Computed values

θ-Al2O3
functional: r2SCAN
energy separation to the next conduction band at the CBM: 2.78 eV
minimum splitting between the top two valence bands near the VBM: 0.62 eV
hole effective mass in the lightest direction: 2.48 m_e
largest principal effective mass of holes: 6.19 m_e
abs(E_v↑ − E_v↓): 0.00 eV
vertical energy spacing from the valence band edge to the next band below: 0.77 eV